Simulation summary

FeNbO2F4 [No. 4]; r2SCAN+U+rVV10; unit cell volume: 431.0 Å³; number of atoms in the cell: 32
Cr4IrRh3 [I4/mmm]; r2SCAN; unit cell volume (Z = 2): 202.8 Å³